First-principles data

Re(0001)/monolayer GeS
functional: r²SCAN+rVV10
remark: the sheet didn't stay whole
Wad (unrelaxed): 2.509 J m⁻²
vertical separation dz at the interface: 2.226 Å
contact work function: 5.045 eV
VL shift on addition of the two-dimensional layer: -0.900 eV

ZrSiS/monolayer SnSe2
functional: r²SCAN+rVV10
Wad (unrelaxed): 0.262 J m⁻²
vertical separation dz at the interface: 3.327 Å
contact work function: 4.818 eV
VL shift on addition of the two-dimensional layer: 0.444 eV

Pd(100)/monolayer PdSe2
functional: r²SCAN+rVV10
Wad (unrelaxed): 1.904 J m⁻²
vertical separation dz at the interface: 2.019 Å
contact work function: 5.193 eV
VL shift on addition of the two-dimensional layer: -0.230 eV

monolayer α-In2Se3 (tetrahedral In down) on TiN(110)
functional: r²SCAN+rVV10
remark: the sheet didn't stay whole
Wad (unrelaxed): 2.746 J m⁻²
vertical separation dz at the interface: 2.35 Å
contact work function: 3.061 eV
VL shift on addition of the two-dimensional layer: 2.106 eV

Ru(11-20)/monolayer MoSSe (Se side down)
functional: r²SCAN+rVV10
Wad (unrelaxed): 1.70 J m⁻²
vertical separation dz at the interface: 2.17 Å
contact work function: 4.44 eV
VL shift on addition of the two-dimensional layer: 0.881 eV

Bi(0001)/monolayer SnS
functional: r²SCAN+rVV10
Wad (unrelaxed): 0.382 J m⁻²
vertical separation dz at the interface: 3.031 Å
contact work function: 4.036 eV
VL shift on addition of the two-dimensional layer: 0.001 eV

Pt(100)/monolayer WSe2
functional: r²SCAN+rVV10
Wad (unrelaxed): 1.32 J m⁻²
vertical separation dz at the interface: 2.42 Å
contact work function: 5.79 eV
VL shift on addition of the two-dimensional layer: -1.28 eV

monolayer MoSi2N4 on Re(10-10)
functional: r²SCAN+rVV10
Wad (unrelaxed): 0.528 J m⁻²
vertical separation dz at the interface: 2.99 Å
contact work function: 4.80 eV
VL shift on addition of the two-dimensional layer: -1.03 eV

Pt(100)/monolayer WSi2N4
functional: r²SCAN+rVV10
Wad (unrelaxed): 0.576 J m⁻²
vertical separation dz at the interface: 2.981 Å
contact work function: 5.793 eV
VL shift on addition of the two-dimensional layer: -1.056 eV

monolayer MoS2 on Ag(110)
functional: r²SCAN+rVV10
Wad (unrelaxed): 0.791 J m⁻²
vertical separation dz at the interface: 2.469 Å
contact work function: 4.139 eV

monolayer GaSe on Ru(11-20)
functional: r²SCAN+rVV10
remark: the sheet didn't stay whole
Wad (unrelaxed): 1.60 J m⁻²
vertical separation dz at the interface: 2.16 Å
contact work function: 4.46 eV
VL shift on addition of the two-dimensional layer: -0.145 eV

Ag(111)/monolayer TiS3
functional: r²SCAN+rVV10
Wad (unrelaxed): 0.769 J m⁻²
vertical separation dz at the interface: 2.697 Å
contact work function: 4.545 eV
VL shift on addition of the two-dimensional layer: 0.376 eV

monolayer ZrNCl on Pd(110)
functional: r²SCAN+rVV10
Wad (unrelaxed): 0.644 J m⁻²
vertical separation dz at the interface: 2.386 Å
contact work function: 4.889 eV

TaSe2/monolayer BiOCl
functional: r²SCAN+rVV10
Wad (unrelaxed): 0.228 J m⁻²
vertical separation dz at the interface: 3.30 Å
contact work function: 5.59 eV

TaC(100)/monolayer ZrSe2
functional: r²SCAN+rVV10
Wad (unrelaxed): 1.056 J m⁻²
vertical separation dz at the interface: 2.80 Å
contact work function: 3.713 eV
VL shift on addition of the two-dimensional layer: 1.290 eV

Ir(111)/monolayer InSe
functional: r²SCAN+rVV10
Wad (unrelaxed): 0.896 J m⁻²
vertical separation dz at the interface: 2.437 Å
contact work function: 5.644 eV
VL shift on addition of the two-dimensional layer: -0.977 eV